{"formula": "Pr2Co2Al", "sg": "C2/c", "xc": "r2SCAN meta-GGA", "unit cell volume (20 atoms) [Å³]": 414.0}
{"formula": "C₄H₄N₈", "sg": "P2₁/c, no. 14", "xc": "r2SCAN meta-GGA", "unit cell volume (32 atoms) [Å³]": 336.0, "volume per atom [Å³]": 10.50}